PbTiSe3 [P4mm] was studied in HSE06, where its unit cell volume equals 143.1 Å³ and its number of atoms in the cell equals 5.
HgGa2Se3 [Pmma, No. 51] was studied in r²SCAN, where its cell volume equals 324.0 Å³ and its number of atoms in the cell equals 12.
In5GaN6 [P3m1, No. 156] was studied in GFN1-xTB (tight binding), where its volume of the unit cell (12 atoms) equals 198.6 Å³.
Fe3Ir2PdNi6 [Pmm2, No. 25] was studied in HSE06 (remark: doubtful), where its unit cell volume equals 147.7 Å³ and its number of atoms in the cell equals 12.